Simulation summary

| compound | symmetry | case | functional | remark | result |
|---|---|---|---|---|---|
| Ag2Pd3Zn | P4/mmm, tetragonal | - | DFT-PBEsol | without LO-TO splitting | highest zone-center phonon 227 cm⁻¹ |
| I4/mcm TiSb2(101) on Fm-3m NaI(100) | - | - | r2SCAN+rVV10 | this method failed a lab check: work of separation | work of separation 0.423 J/m² |
| S18Se8Ti13 | P-3m1, trigonal | - | r2SCAN+rVV10 | - | shear modulus 27 GPa; Young's modulus 66 GPa |
| AsRhSe | P2_13, cubic | -1.5% biaxial strain parallel to (111) | DFT-PBEsol | - | lowest optical phonon at the zone centre (negative if imaginary) 124.1 cm⁻¹; mean electronic relative permittivity 20.83; long-wavelength refractive index (mean over directions) 4.564 |
| Ga2InP3 | Cc, monoclinic | - | r2SCAN+rVV10 | - | magnetic moment 0.00 μB per atom |
| C9H17NO2 | P-1 | - | r2SCAN+rVV10 shifted to the HSE06 gap | - | onset of direct absorption at 1 per μm 6.93 eV; calculated onset above band gap 0.27 eV; onset of direct absorption at 10 per μm 7.30 eV; direct absorption at 589 nm 0.00 per μm; efficiency of an ideal solar cell 0.5 μm thick by direct absorption 0.0 % |
| As3GeLa6P2 | C2/m, monoclinic | - | r2SCAN+rVV10 | - | formation energy -1.63 eV per atom |
| Ca2CoO6Re | P2_1/c, monoclinic | - | r2SCAN+U | - | elastic constant (C11) 225 GPa; elastic constant (C12) 113 GPa; elastic constant (C13) 104 GPa; elastic constant (C22) 231 GPa; elastic constant (C23) 116 GPa; elastic constant (C33) 244 GPa |